Formula, Symmetry, Functional, Electronic permittivity, Refractive index, Birefringence, Reflectance below the gap, Electronic polarisability [Å³ per formula unit]
AgCuSc2O4, P-6m2, HSE06 hybrid DFT, 4.73, 2.18, 0.126, 0.137, 14.0